Computed values

| Formula | Symmetry | Functional | Result |
|---|---|---|---|
| CaSnO3 | Cmcm | r2SCAN+D3(BJ)-ATM | unit cell volume (Z = 4) 241.7 Å³ |
| ScHBr2 | P6_3/mmc | r2SCAN+D3(BJ) | unit cell volume (Z = 2) 154.2 Å³ |
| copper zinc tungsten arsenide (CuZn2WAs4) | I-42m | r2SCAN+SOC | unit cell volume 354.6 Å³; number of atoms in the cell 16 |
| rock-salt ZrN | Fm-3m | DFT-LDA | unit-cell volume (8 atoms) 93.01 Å³ |
| In8NAs7 | R3 | r2SCAN meta-GGA | cell volume (hexagonal axes, 48 atoms) 1167 Å³; volume per atom 24.31 Å³ |
| In2BrCl | Pm | rev-vdW-DF2 | unit cell volume 123.1 Å³; number of formula units Z 1 |
| TaVPd2 intermetallic | P4mm | DFT (PBEsol) | volume of the unit cell (Z = 1) 59.96 Å³; volume per atom 14.99 Å³ |
| ZnPb4S4Te | I4/m | MACE-MPA-0 (machine-learned potential) | unit cell volume (20 atoms) 539.8 Å³; volume per atom 26.99 Å³ |
| PdPtS2 | R3m | rev-vdW-DF2 | unit-cell volume (hexagonal axes) 211.4 Å³; number of atoms in the cell 12 |
| YSi2NbO8 | I-4 | DFT (PBEsol) | unit cell volume (24 atoms) 237.5 Å³ |
| Bi2Si2O7 | P21/c | r2SCAN meta-GGA | unit cell volume (22 atoms) 306.5 Å³; volume per atom 13.93 Å³ |
| PdAu3In | Cmcm | r2SCAN meta-GGA | unit cell volume (Z = 4) 350.4 Å³ |
| Sn3SSeTe | I4mm | r2SCAN meta-GGA | volume of the unit cell 345.2 Å³; number of atoms in the cell 12 |
| SrAg3 | Pnma | SOGGA | volume of the conventional unit cell (16 atoms) 358.5 Å³ |
| silver bismuth antimonide (Ag4Bi3Sb) | P-6m2 | MACE-MPA-0 (machine-learned potential) | unit cell volume 207.5 Å³; number of atoms in the cell 8 |
| magnesium cobalt germanide (MgCoGe) | P4/nmm | optPBE-vdW | cell volume V 93.60 Å³; number of atoms in the cell 6 |